Simulation summary

[DFT-PBEsol] WMoP2As2 [Cm]: E_form = -0.39 eV/atom
[r2SCAN+rVV10] CsRb2HTe [P4/mmm]: magnitude of CQ(Rb) = 11.2 MHz, max. NQR freq. (Rb) = 5.60 MHz, zz component of the H electric-field-gradient tensor in its principal axis system = 0.006 ×10²¹ V/m², EFG asymmetry parameter η at the H site = 0.00, magnitude of CQ(H) = 0.0004 MHz, max. NQR freq. (H) = 0.0003 MHz
[r2SCAN and HSE06] tetragonal YbBi2O4Cl [P4/mmm, #123]: ωLO,max = 560 cm^-1
[DFT-r2SCAN] tetragonal Ca2MgPt4Sb3 [P-4m2, #115]: DOS at EF with SOC = 0.42 per eV per atom
[r2SCAN+rVV10] triclinic Ta2RuTe4 [P-1, #2]: second-order elastic constant C11 = 98.2 GPa, second-order elastic constant C12 = 32.0 GPa, second-order elastic constant C13 = 10.4 GPa, second-order elastic constant C22 = 105 GPa, second-order elastic constant C23 = 9.5 GPa, second-order elastic constant C33 = 108 GPa
[HSE06 + SOC] BaY2S4 [Pnma], electrons: absolute Seebeck coefficient S(T = 300 K) at doping level N = 1e+18 cm⁻³ = -422 uV/K, absolute Seebeck coefficient S(T = 300 K) at doping level N = 1e+19 cm⁻³ = -230 uV/K, absolute Seebeck coefficient S(T = 300 K) at doping level N = 1e+20 cm⁻³ = -81 uV/K
[DFT-HSE06] cubic GdNi4RhH7 [F-43m, #216]: calculated band gap = 0.00 eV
[DFT-PBEsol] (110) tetragonal VCrC2 surface [P4/mmm, #123]: vacuum work function = 4.51 eV
[r2SCAN+rVV10] BaHfN2(001) covered by Au(100): smallest cross-interface atomic separation = 3.61 Å, dipole potential step across the interface = 3.06 eV
[DFT-r2SCAN] tetragonal Ca2Au5Si2 [P4/mmm, #123]: average Bader charge of Ca = 1.46 e, average Bader charge of Au = -0.78 e, average Bader charge of Si = 0.49 e
[DFT-r2SCAN] hexagonal WRu3 [P-6m2, #187]: zz component of the W electric-field-gradient tensor in its principal axis system = 2.15 ×10²¹ V/m², EFG asymmetry parameter η at the W site = 0.00
[r2SCAN+rVV10] Hg3TeS2 [Cc], (110) surface, ending in Hg over Te and Hg and, on the other side, ending in Te over Hg and S: averaged surface energy E_surf = 0.40 J/m2, tensile surface stress averaged over both faces and all in-plane directions = 0.2 N/m